| Crystal | Space group | System | Theory | Remark | Result |
|---|---|---|---|---|---|
| monoclinic Cd1 Te2 Zn1 | Cm | Te_i defect | DFT-HSE06 | - | E(0/+1) - E_VBM 0.35 eV; E_CBM - E(0/+1) 1.49 eV |
| monoclinic B1 Ga3 N4 | Cm | holes | r2SCAN with spin–orbit coupling | - | max. power factor/τ (Seebeck magnitude ≥ 100 μV/K, T = 300 K) 5.2 ×10¹⁰ W/(m K² s) |
| orthorhombic Al2 Cu4 Ga1 In1 S8 | Amm2 | [100] axis strained uniaxially by +1% | PBEsol+D3 | - | theoretical minimum direct band gap 0.812 eV |
| monoclinic O3 Pd1 Sr1 | C2/m | - | vdW-DF | - | hole conductivity effective mass (directional harmonic mean) 2.501 m₀ |
| AgMnCl3 | R-3 | - | r2SCAN+U | - | critical temperature for antiferromagnetic order 10 K; TMF 17 K; ΘCW 7.8 K; bandwidth of the spin-wave dispersion 3.7 meV; speed of the fastest magnons 0.45 km s⁻¹; lowest spin-wave speed c_min 0.26 km s⁻¹ |
| MgSi2B12 | Pnma | B vacancy, site 4c at 0.35 0.25 0.35 | DFT-HSE06 | - | E(0/+1) - E_VBM 0.87 eV; E_CBM - E(0/+1) 1.77 eV; E(-1/0) - E_VBM 1.53 eV; E_CBM - E(-1/0) 1.11 eV; E(-2/-1) - E_VBM 2.02 eV; E_CBM - E(-2/-1) 0.62 eV |
| orthorhombic Al5 Nb1 Ru6 | Immm | - | DFT-r2SCAN | - | ε″ (interband, 0.5 eV) 70; ε″ (interband, 0.75 eV) 43; ε″ (interband, 1 eV) 30; ε″ (interband, 1.25 eV) 18; ε″ (interband, 1.5 eV) 12; ε″ (interband, 2 eV) 9.5 |
| tetragonal Cd1 O2 S12 Si4 Sr4 Zn1 | P-4 | uniaxially strained by +3% along [100], zero transverse strain | DFT-HSE06 | - | avg. NN distance rNN 2.189 angstrom; minimum first-shell coordination distance d_min of Si 1.672 angstrom; maximum distance from Si to its first-shell neighbors 1.674 angstrom |
| monoclinic Ba1 F2 O5 Te1 W1 | P2_1/c | V_O defect, Wyckoff position 4e at (0.29, 0.51, 0.41) | r2SCAN with HSE06 band edges | further charges may be stable | zero-phonon transition energy for electron capture by the q = +1 defect 2.33 eV; E_rel (e⁻ capture at q = +1) 1.36 eV; mean phonon energy ħω for electron capture at q = +1 47 meV; Huang–Rhys factor (lower bound) for electron capture in the +1 charge state 28.9; classical activation energy for non-radiative electron capture by a centre of charge +1 0.17 eV; peak photon energy emitted if electron capture by the +1 charge state is radiative 0.96 eV |
| triclinic C6H5N3O4 | P-1 | - | DFT-HSE06 | - | theoretical energy gap 3.25 eV |
| tetragonal Au3 Ba1 Ga1 | I4mm | - | DFT-r2SCAN | - | atomic volume 23.6 Å^3/atom |
| cubic O8 Sn1 Zr3 | P-43m | - | Boltzmann equation in r2SCAN | - | relative coherence contribution to the lattice thermal conductivity at 300 K (BTE, r2SCAN) 16.07 %; ratio of largest to smallest principal lattice thermal conductivity at 300 K from the phonon Boltzmann equation at the r²SCAN level 1.00; r2SCAN BTE phonon thermal conductivity κph in the direction of poorest heat conduction at 300 K 4.17 W m-1 K-1; mean fractional phonon linewidth ⟨Γ/ω⟩ at T = 300 K from r²SCAN 3.5 %; Tr(κL)/3 (r2SCAN, T = 300 K) 4.17 W m-1 K-1 |
| ScCoSn | P4/nmm | - | DFT-r2SCAN | - | total DOS at the Fermi energy calculated with SOC 0.51 per eV per atom |
| glassy 63.9SiO2-21.1Y2O3-15Al2O3 (mol%) | - | - | r2SCAN+rVV10 | a learned potential made the glass | Born effective charge averaged over Al atoms 2.77 e; Born effective charge averaged over O atoms -1.88 e; Born effective charge averaged over Si atoms 3.22 e; Born effective charge averaged over Y atoms 3.65 e |
| tetragonal Mg3 Ni1 Pd2 | P4/mmm | - | DFT-r2SCAN | - | ε″ (interband, 3 eV) 10; ε″ (interband, 5 eV) 3.7 |
| TaSi2(10-10)/Si(001) interface with Ge substituted for Si | - | areal density 1.12 × 10¹⁴ cm⁻² | DFT-HSE06 | the contact is strongly strained; an idealized interface; the same calculation in r2SCAN failed its lab check | E(Si site, interior of Si) − E(main interface site) 0.06 eV; ΔE (substituting for Si in Si atomic layer 3, relative to the main interface site) 0.04 eV; energy at the substitutional site in the second Si atomic layer relative to the main interface site 0.00 eV; energy change on moving the impurity from the main interface site to a substitutional site in the first silicon atomic layer 0.04 eV; energy change on moving the impurity from the main interface site to the Si site in the bulk of TaSi2 0.60 eV |
| Na3MoO3F3 | R3 | -4.5% biaxial strain in the (0001) plane, other dimensions held | DFT-PBEsol | without LO-TO splitting | highest phonon wavenumber at q = 0 (without LO–TO splitting) 929 cm-1 |
| V6GeSb | Pm-3 | - | DFT-r2SCAN | - | per-atom electron population of the occupied Sb(5s) states 1.4; mean energy of the filled antimony 5s states measured from the Fermi level -10.94 eV; per-atom electron population of the occupied Sb(5p) states 3.7; mean energy of the filled antimony 5p states measured from the Fermi level -4.46 eV |
| orthorhombic Cu4 La1 Si2 | Cmmm | - | DFT-r2SCAN | - | second-order elastic constant C44 82.6 GPa; second-order elastic constant C55 47.4 GPa; second-order elastic constant C66 84.3 GPa |
| Ba2MgGa3 | Imm2 | - | DFT-r2SCAN | - | atomic volume 30.3 Å^3/atom |
| triclinic Bi3 O12 Sb1 W2 | P1 | - | DFT-r2SCAN | - | position of the strongest Raman peak 796 cm-1; percentage share of the strongest Raman line in the spectrum's area 17; Raman efficiency dS/dΩ of the most intense line 730 ×10⁻⁹ per cm per sr; total Raman efficiency S_tot 4300 ×10⁻⁹ per cm per sr; average electronic contribution to the dielectric constant 5.65 |
| orthorhombic Co1 Ir5 Rh6 | Immm | - | DFT-r2SCAN | - | N(EF) 1.06 per eV per atom |
| orthorhombic Ca1 F5 Sb1 | Pbcm | - | DFT-r2SCAN | - | effective mass of holes in the c direction 3.4 m₀; hole eff. mass (a direction) 8.8 m₀; effective mass of holes in the b direction 14 m₀ |
| hexagonal Ba1 Sn1 Sr1 | P-62m | - | DFT-r2SCAN | - | modulus of rigidity 17.4 GPa; Young's modulus of elasticity 42.7 GPa; negative ratio of transverse to axial strain 0.23; volumetric mass density 4.58 g/cm3; hydrostatic bulk modulus 26.0 GPa; AU 0.18 |